When La₂O₃ (space group P6₃/mmc) is calculated with r²SCAN, the cell volume V (Z = 2) is 168.4 Å³.